Calculated properties

At the r2SCAN+U shifted to the HSE06 gap level, Ni2O4B (space group Pnma) shows a calculated absorption onset energy minus bandgap of 0.01 eV, a direct optical absorption onset E_onset at 10 μm⁻¹ of 1.45 eV, an absorption coefficient at 589 nm from direct transitions of 34 per μm and an ideal solar conversion efficiency of a 0.5 micron thick PV cell without phonon-assisted absorption of 32.5 %.